First-principles data

With r2SCAN+rVV10 with HSE06 band edges, we obtain for a Ca₃Ti₂O₇ (100) [Cmc2₁]/SrWO₄ (001) [I4₁/a] junction a valence offset (film less substrate) of 1.44 eV and a conduction offset (film less substrate) of -0.479 eV.